WC run on AlAgLaSr in F-43m, cubic finished: cell volume V = 443.8 Å³, number of atoms in the cell = 16
PET-MAD-S 1.6 (machine-learned potential) run on theta-CuAl2 finished: cell volume V = 173.8 Å³, number of atoms in the cell = 12, volume per atom = 14.49 Å³
DFT-PBE run on NiCo2V3Si3 in P3m1, trigonal finished: cell volume V (Z = 1) = 122.1 Å³, volume per atom = 13.57 Å³
DFT-r2SCAN run on In2GaB2P5 in R3m finished: cell volume V (hexagonal axes) = 563.5 Å³, number of atoms in the cell = 30
DFT-PBEsol run on Co6MnTi in P4/mmm, tetragonal finished: cell volume V (Z = 1) = 83.94 Å³
BEEF-vdW run on Y6Zn4GaSn in C2/m finished: cell volume V (24 atoms) = 568.5 Å³
MACE-MPA-0 (machine-learned potential) run on CuLaOS in P4/nmm, tetragonal finished: cell volume V = 136.7 Å³, number of formula units Z = 2
DFT-r2SCAN run on Nd2Ru3IrB4 in P-4m2 finished: cell volume V (10 atoms) = 153.2 Å³
r²SCAN+U run on TiFe2O5 in Cmcm, orthorhombic finished: cell volume V (Z = 4) = 366.7 Å³
AM05 run on AlRbSi in P-6m2, hexagonal finished: cell volume V = 90.24 Å³, number of formula units Z = 1
r²SCAN+rVV10+SOC run on CuAu-type In0.5Ga0.5P finished: cell volume V (4 atoms) = 90.66 Å³
DFT-r2SCAN run on Ni2Ca3Ge7 in Cmmm, orthorhombic finished: cell volume V = 451.7 Å³, number of atoms in the cell = 24, volume per atom = 18.82 Å³
r²SCAN+rVV10 run on Tl2ReF6 in Fm-3m finished: cell volume V (36 atoms) = 613.1 Å³
r²SCAN+rVV10 run on Hf6O14 in P-1, triclinic finished: cell volume V = 480.8 Å³, number of formula units Z = 2
r²SCAN+SOC run on Au2YSi2 in I4/mmm, tetragonal finished: cell volume V (10 atoms) = 182.8 Å³
DFT-PBEsol run on InAl3O6 in Pc, monoclinic finished: cell volume V = 184.1 Å³, number of formula units Z = 2
DFT-r2SCAN run on K2TeCl6 in P21/c finished: cell volume V (18 atoms) = 536.4 Å³
TM run on Ca3Ni7Si2 in R-3m finished: cell volume V (hexagonal axes) = 518.6 Å³, number of atoms in the cell = 36, volume per atom = 14.40 Å³
PET-OMAD-S+D3(BJ) (machine-learned potential) run on ScAgTe2 in R3m finished: cell volume V (hexagonal axes) = 321.9 Å³, number of formula units Z = 3, volume per atom = 26.82 Å³
DFT-HSE06 run on VHfAgO5 in C2/c, monoclinic finished: cell volume V = 463.8 Å³, number of atoms in the cell = 32
DFT-r2SCAN run on Ru3Zr3Ge2Si in P-62m, hexagonal finished: cell volume V = 146.2 Å³, number of formula units Z = 1, volume per atom = 16.25 Å³
DFT-r2SCAN run on Rh2Ca3As3 in Cmcm, orthorhombic finished: cell volume V = 653.8 Å³, number of atoms in the cell = 32
DFT-PBEsol run on MoV4Nb in F-43m, cubic finished: cell volume V = 343.3 Å³, number of formula units Z = 4
DFT-PBEsol run on In2Ga2NAs3 in P3m1 finished: cell volume V = 179.1 Å³, number of formula units Z = 1